Within r²SCAN with HSE06 band edges, an interstitial H atom (H(i)) in Cd2SiAs4 [#62] is found to have a transition level above valence band (+1/-1) of 0.16 eV and a transition level below conduction band (+1/-1) of 0.61 eV.
Within hybrid DFT (HSE06), InYSe2 [#160] is found to have an electronic permittivity of 8.40, a refractive index of 2.90, a birefringence of 0.263, a reflectance below the gap of 0.237 and an electronic polarisability of 19.2 Å³ per formula unit.
Within r²SCAN shifted to the HSE06 gap, Sr6CoC2N7 [#18] is found to have a refractive index at long wavelengths of 2.16, an electronic permittivity of 4.65, a refractive index at 589 nm of 2.32, a birefringence at long wavelengths of 0.157, a birefringence at 589 nm of 0.235 and an onset of direct absorption at 1 per μm of 2.47 eV.
GaIrCoMn [#216] was studied in DFT (r2SCAN), where its states at Fermi level with spin-orbit coupling equals 0.30 per eV per atom.
Cu5Pd12Sr2 [#166] was studied in DFT (r2SCAN), where its nearest neighbours (Cu–Cu) equals 2.45 Å, its nearest neighbours (Pd–Cu) equals 2.55 Å and its nearest neighbours (Sr–Pd) equals 3.22 Å.
Within PET-OMat-S (machine-learned potential), MnPd2In [Fm-3m] is found to have a volume of 16 Å³/atom.
glassy Zn0.5Si0.3W0.2O1.7 was studied in r²SCAN+rVV10 (remark: a learned potential made the glass), where its mean Born charge (O) equals -1.76 e, its mean Born charge (Si) equals 3.29 e, its mean Born charge (W) equals 4.56 e and its mean Born charge (Zn) equals 2.20 e.
amorphous Fe56Co19B15W10 was studied in DFT (r2SCAN) (remark: a learned potential made the glass; this method failed its lab check), where its vibrational thermal conductivity at 300 K equals 0.76 W/(m K).
Within r²SCAN+rVV10, Sr2GeSe4(010) (Ama2) with a TaAs2(100) (C2/m) overlayer (remark: this method failed a lab check: work of separation) is found to have a work of separation of 0.680 J/m².
RhNiCo [#107] was studied in DFT (r2SCAN), where its volume equals 12 Å³/atom.
A Se antisite on the Hg site (Se(Hg)) in HgMgSe2 [#115] was studied in r²SCAN+rVV10 with HSE06 band edges, where its unpaired electrons (charge +2) equals 0.00, its unpaired electrons (charge +1) equals 1, its unpaired electrons (charge 0) equals 0.00 and its unpaired electrons (charge -2) equals 0.00.
Fe2Pt5Al [Pbam] was studied in DFT (r2SCAN), where its volume equals 14 Å³/atom.